Simulation summary

Task: estimate the PET-OMAD-S (machine-learned potential) result for D022 NbAl3 in I4/mmm.
Answer: conventional cell volume 125.2 Å³ and number of atoms in the cell 8

Q: What does r²SCAN+rVV10 give for Sr2WO5 in Pnma?
A: The unit-cell volume (32 atoms) is 431.4 Å³.

Task: estimate the r2SCAN result for Li6MgHf4Ir4Sn5 in I-4.
Answer: unit cell volume 668.0 Å³, number of formula units Z 2 and volume per atom 16.70 Å³

Q: What does HSE06 give for NiPtAu2 in P2/m?
A: The conventional cell volume is 63.04 Å³ and the number of atoms in the cell is 4.

Q: What does PBE give for Ga3Al2AsSb4 in Cm?
A: The cell volume V is 578.3 Å³ and the number of formula units Z is 2.

Task: estimate the MACE-MPA-0 (machine-learned potential) result for NaBa3SbO6 in R-3c.
Answer: cell volume (hexagonal axes, Z = 6) 1141 Å³ and volume per atom 17.29 Å³

Q: What does GAM give for ordered TaAs1.25P0.75 in P1?
A: The conventional cell volume (12 atoms) is 200.0 Å³.

Q: What does r2SCAN give for TiTaSi in Fddd?
A: The volume of the conventional unit cell is 756.5 Å³ and the number of atoms in the cell is 48.

Q: What does PBEsol give for Sr4ZrO6 in R-3c?
A: The volume of the unit cell (hexagonal axes, Z = 6) is 1018 Å³ and the volume per atom is 15.42 Å³.

Q: What does PBEsol give for SrSn in Cmcm?
A: The conventional cell volume is 269.4 Å³, the number of atoms in the cell is 8 and the volume per atom is 33.68 Å³.

Task: estimate the PET-OMat-S (machine-learned potential) result for Ti3NbSi8 in Cm.
Answer: volume of the conventional unit cell 349.8 Å³ and number of atoms in the cell 24

Task: estimate the LDA result for MgLaAgIn in F-43m.
Answer: conventional cell volume 371.3 Å³, number of atoms in the cell 16 and volume per atom 23.21 Å³